Within PBEsol+DMFT, HfVInN in P-3m1 (on the lattice of HfTiInN) is found to have a Sommerfeld parameter γ of 6.656 mJ/(mol K²).
Ta$_4$MnCo in I422, No. 97 was studied in DFT (r2SCAN), where its energy above the hull (EAH) equals 81 meV atom⁻¹, its cohesive energy of the solid equals 6.68 eV per atom, its N(E$_F$) equals 0.89 per eV per atom, its unrenormalised electronic heat capacity coefficient equals 12.60 mJ/(mol K²), its crystal density equals 14.67 g/cm³ and its spin-orbit-corrected formation energy per atom equals -0.067 eV per atom.
Within DFT (r2SCAN), Fe2RhAu in I4/mmm is found to have an energy above the hull (EAH) of 94 meV atom⁻¹, a cohesive energy of the solid of 4.60 eV per atom, a N(E$_F$) of 0.58 per eV per atom, an unrenormalised electronic heat capacity coefficient of 5.44 mJ/(mol K²), a crystal density of 12.19 g/cm³ and a spin-orbit-corrected formation energy per atom of -0.072 eV per atom.
VGeAs in I4mm, No. 107 was studied in PBEsol+DMFT, where its Sommerfeld parameter γ equals 5.685 mJ/(mol K²).
Within r2SCAN+rVV10, glassy Si$_{0.78}$Al$_{0.22}$O$_{0.515}$N$_{0.916}$ (remark: a learned potential made the glass) is found to have a S$_{vib}$(300 K) of 1.35 k_B per atom and a zero-point energy per atom of 106 meV atom⁻¹.
Mn$_2$NbGa in P4/mmm, No. 123 was studied in DFT (r2SCAN), where its energy above the hull (EAH) equals 111 meV atom⁻¹, its cohesive energy of the solid equals 4.07 eV per atom, its N(E$_F$) equals 0.61 per eV per atom, its unrenormalised electronic heat capacity coefficient equals 5.80 mJ/(mol K²) and its crystal density equals 7.63 g/cm³.
SrCuBiSb in P4/nmm, No. 129 was studied in r2SCAN+rVV10, where its energy above the hull (EAH) equals 52 meV atom⁻¹, its cohesive energy of the solid equals 3.43 eV per atom, its N(E$_F$) equals 0.44 per eV per atom, its unrenormalised electronic heat capacity coefficient equals 4.16 mJ/(mol K²), its crystal density equals 7.43 g/cm³ and its spin-orbit-corrected formation energy per atom equals -0.584 eV per atom.
Within DFT (r2SCAN), Mg$_2$Ge$_3$O$_8$ in C2/m, No. 12 is found to have a volume V at T = 300 K of 10.45 Å^3/atom, a theoretical density at a temperature of 300 K of 4.82 g/cm³, a static bulk modulus of 158 GPa, a bulk modulus (0 K) of 153 GPa, a bulk modulus (300 K) of 151 GPa and a Cp at 300 K of 230 J/(mol K).